Calculated properties

## rhombohedral HfTaFe3Co in R3m, No. 160
r²SCAN results
calculated density: 11.76 g cm⁻³
cohesive energy (E_coh): 5.65 eV atom⁻¹
DOS at the Fermi level: 0.876 per eV per atom

## orthorhombic ScSI in Pmmn, No. 59
rev-vdW-DF2 results
calculated density: 3.87 g cm⁻³
energy above the lowest-energy combination of other phases: -9 meV/atom

## monoclinic NaAgS in C2/m, No. 12
r²SCAN results
calculated density: 3.88 g cm⁻³
cohesive energy (E_coh): 3.04 eV atom⁻¹

## spinel cadmium gallate
r²SCAN results
calculated density: 6.57 g cm⁻³
energy above the lowest-energy combination of other phases: -12 meV/atom
cohesive energy (E_coh): 4.45 eV atom⁻¹
observed: density = 6.62 g/cm³ (spinel, X-ray density)

## orthorhombic GaGeO(BO3) in Pnma, No. 62
r²SCAN results
calculated density: 4.39 g cm⁻³
energy above the lowest-energy combination of other phases: 64 meV/atom
cohesive energy (E_coh): 5.47 eV atom⁻¹

## triclinic (H3O)2Ca(SO4)2 in P-1, No. 2
r²SCAN+D3 results
calculated density: 2.09 g cm⁻³
energy above the lowest-energy combination of other phases: 27 meV/atom

## orthorhombic dicesium disulfide in Immm, No. 71
r²SCAN+rVV10 results
calculated density: 3.30 g cm⁻³
energy above the lowest-energy combination of other phases: 12 meV/atom
cohesive energy (E_coh): 3.08 eV atom⁻¹
observed: density = 3.83 g/cm³

## V2H in C2/m
r²SCAN results
calculated density: 6.00 g cm⁻³
energy above the lowest-energy combination of other phases: 9 meV/atom
cohesive energy (E_coh): 4.07 eV atom⁻¹
DOS at the Fermi level: 0.71 per eV per atom